Simulation summary

formula	space group	case	functional	lattice thermal conductivity along c at 300 K by the Boltzmann equation in r2SCAN+U [W/(m K)]
tetragonal NbVO$_5$	P4/n, no. 85	temperature: 300	r²SCAN+U	3.07